{"formula": "MoAlB MAB phase", "sg": "Cmcm", "xc": "r2SCAN", "magnetic moment per formula unit [μB]": 0.00}
{"formula": "CaLaAs", "sg": "P4/nmm, No. 129", "xc": "r2SCAN+rVV10", "magnetic moment per formula unit [μB]": 0.00}
{"formula": "KH3TeO4", "sg": "Pna21", "xc": "r2SCAN+rVV10", "magnetic moment [μB per formula unit]": 0.00}
{"formula": "CeB6", "sg": "Pm-3m", "xc": "LDA", "remark": "other calculations of this phase find no net moment", "magnetic moment [μB/formula unit]": 0.61}